TiNb2B6 (R-3m) | PET-OMAD-S (machine-learned potential) | average linear CTE at 300 K: 6.965 10⁻⁶/K | Gruneisen gamma at 300 K: 1.638 | isobaric heat capacity C_p at T = 300 K: 145.17 J/(mol K) | entropy S at T = 298.15 K: 106.74 J/(mol K)
orthorhombic ZnPdPt2O6 (Cmmm) | PET-OMAD, quasi-harmonic to first order, at constant pressure (on a structure that the potential relaxed and DFT didn't) | constant-pressure heat capacity at 300 K from a machine-learning potential: 186 J/(mol K)
LiCd2AlS4 (I-42m) | PBEsol, harmonic | PBEsol first phonon gap edge ratio (upper/lower, 1 if gapless): 1.1 | zero-point vibrational energy calculated with PBEsol: 42.3 meV atom⁻¹ | vibrational contribution to the entropy at T = 298 K from DFT-PBEsol: 237.6 J/(mol K)
rhombohedral RbLa3O5 (R3m) | r²SCAN, harmonic, at constant volume | constant-volume heat capacity at 298 K (r2SCAN, harmonic approximation): 198.0 J/(mol K)
rocksalt NaI | PBE | average linear CTE at 300 K: 45.93 10⁻⁶/K | Gruneisen gamma at 300 K: 1.788 | isobaric heat capacity C_p at T = 300 K: 52.74 J/(mol K) | entropy S at T = 298.15 K: 101.12 J/(mol K) [expt.: linear thermal expansion coefficient = 45 10⁻⁶/K (300 K), Grüneisen parameter = 1.71 (283 K), heat capacity = 52.5 J/(mol K) (cubic, single crystal), standard entropy = 98.5 J/(mol K) (298 K)]
rutile-type IrO2, P = 3 GPa | PBEsol | frequency of the lowest Γ-point optical mode (negative values denote imaginary frequencies): 165.3 1/cm | average linear CTE at 300 K: 2.404 10⁻⁶/K | Gruneisen gamma at 300 K: 0.807 | isobaric heat capacity C_p at T = 300 K: 52.20 J/(mol K) | entropy S at T = 298.15 K: 49.11 J/(mol K) [expt.: IrO2 (P42/mnm) at ambient pressure: linear thermal expansion coefficient = 3.8 10⁻⁶/K (in the basal plane, 300 K), heat capacity = 57.32 J/(mol K) (298 K); IrO2 (tetragonal, P42/mnm) at ambient pressure: standard entropy = 51 J/(mol K) (298 K)]
tetragonal BeAl2SnAs4 (I-4), temperature: 300 | PET-MAD, anharmonic (SCPH), at 300 K, on a structure that the potential relaxed and DFT didn't | equilibrium volume at 300 K (SCPH, MLIP): 22.80 Å^3/atom | SCPH vibrational entropy S_vib at 300 K (MLIP): 220.8 J/(mol K)
hexagonal close-packed Re | PBEsol | frequency of the lowest Γ-point optical mode (negative values denote imaginary frequencies): 82.05 1/cm | average linear CTE at 300 K: 5.505 10⁻⁶/K | CTE perpendicular to c at 300 K: 5.955 10⁻⁶/K | α_c at 300 K: 4.605 10⁻⁶/K | Gruneisen gamma at 300 K: 2.371 | isobaric heat capacity C_p at T = 300 K: 24.83 J/(mol K) [expt.: linear thermal expansion coefficient = 6.7 10⁻⁶/K (hcp), linear thermal expansion coefficient = 6.7 10⁻⁶/K (hcp (A3), in the basal plane, 293 to 773 K), linear thermal expansion coefficient = 6.25 10⁻⁶/K (along c, 293 to 1200 K), Grüneisen parameter = 2.44, heat capacity = 6.14 cal/(mol K) (hcp)]
monoclinic Be2(BO3)(ClO2) (C2) | PBEsol, harmonic | PBEsol first phonon gap edge ratio (upper/lower, 1 if gapless): 1.06 | zero-point vibrational energy calculated with PBEsol: 105.0 meV atom⁻¹ | vibrational contribution to the entropy at T = 298 K from DFT-PBEsol: 126.9 J/(mol K)
L21 SmAg2In | PBEsol, harmonic, at constant volume | harmonic lattice specific heat at 298 K computed with the PBEsol functional: 98.0 J/(mol K)
Na2Sr2PbO5 (P-1) | PBEsol, quasi-harmonic to first order, at constant pressure, with the electrons' part, if any | molar heat capacity C_p at 300 K using the PBEsol functional: 224 J/(mol K)
TmCuNiMnO6 (R3) | PBEsol, harmonic (remark: relaxed again to a c axis 9% longer than its try's) | PBEsol first phonon gap edge ratio (upper/lower, 1 if gapless): 1.02 | zero-point vibrational energy calculated with PBEsol: 66.9 meV atom⁻¹ | vibrational contribution to the entropy at T = 298 K from DFT-PBEsol: 192 J/(mol K)
cubic LiCuSe (F-43m) | a learned potential, quasi-harmonic to first order, at constant pressure, on a structure that the potential relaxed and DFT didn't | constant-pressure heat capacity at 300 K from a machine-learning potential: 70.8 J/(mol K)
baddeleyite-type TiO2 (P21/c) | PBEsol | frequency of the lowest Γ-point optical mode (negative values denote imaginary frequencies): 136.2 1/cm | average linear CTE at 300 K: 7.304 10⁻⁶/K | Gruneisen gamma at 300 K: 1.369 | isobaric heat capacity C_p at T = 300 K: 54.33 J/(mol K) | entropy S at T = 298.15 K: 42.15 J/(mol K) [expt.: TiO2 (phase not stated): heat capacity = 55.1 J/(mol K) (298.15 K); TiO2 (rutile, P42/mnm): linear thermal expansion coefficient = 9 10⁻⁶/K (ceramic, 298 to 1273 K, fully dense), Grüneisen parameter = 1.721 (298 K, thermal, from Hill average bulk modulus, ultrasonic pulse); TiO2 (tetragonal (γ)): standard entropy = 50 J/(mol K) (298 K)]
B2 YZn | PBEsol | average linear CTE at 300 K: 12.09 10⁻⁶/K | Gruneisen gamma at 300 K: 1.278 | isobaric heat capacity C_p at T = 300 K: 50.62 J/(mol K) | entropy S at T = 298.15 K: 84.00 J/(mol K)
hexagonal LiBaSb (P63/mmc), element: Sb | a learned potential, harmonic, on a structure that the potential relaxed and DFT didn't | ω_upper/ω_lower of the lowest phonon gap (MLIP, 1 if none): 1.65 | E_ZP (ML potential): 28.7 meV atom⁻¹ | MLIP vibrational entropy S_vib at 298 K: 117.6 J/(mol K) | MLIP-predicted mean antimony phonon frequency: 90 1/cm | rms displacement of Sb along one axis at 298 K from a machine-learned potential: 0.105 Å